DFT results

| Crystal | Space group | Method | Result |
|---|---|---|---|
| SnSeTe | C2/m | DFT (LDA) | conventional cell volume (12 atoms) 324.2 Å³; volume per atom 27.02 Å³ |
| Rb4Hf2(O2)F10 | Immm | r2SCAN+rVV10 | volume of the conventional unit cell 681.1 Å³; number of atoms in the cell 36 |
| LuSi2NbO8 | I-4m2 | PET-OMAD-S (machine-learned potential) | unit-cell volume (24 atoms) 260.7 Å³; volume per atom 10.86 Å³ |
| GeB2As4O11 | C2 | DFT-HSE06 | cell volume 1801 Å³; number of atoms in the cell 72 |
| 1:2 ordered perovskite barium magnesium tantalate | - | DFT-PBE | unit cell volume (Z = 1) 210.2 Å³ |
| ScAgHfSe4 | Imma | DFT-PBEsol | conventional cell volume 678.7 Å³; number of atoms in the cell 28; volume per atom 24.24 Å³ |
| Li2LaBiTe4 | P2/m | PET-MAD-S 1.6 (machine-learned potential) | volume of the conventional unit cell 244.7 Å³; number of atoms in the cell 8 |
| Ti2TaC3 | Immm | DFT-r2SCAN | cell volume V (Z = 2) 125.8 Å³ |
| PbMoF6 | R-3m | SevenNet-0 (machine-learned potential) | cell volume (hexagonal axes, 24 atoms) 351.0 Å³ |
| La4MgTe7 | Cm | r2SCAN+rVV10 | volume of the conventional unit cell 828.7 Å³; number of formula units Z 2 |
| LuYB2O6 | P-1 | DFT-r2SCAN | conventional cell volume 320.1 Å³; number of formula units Z 3 |
| Hf2TiSnSe8 | C2/m | r2SCAN+D3(BJ) | unit cell volume (24 atoms) 594.3 Å³ |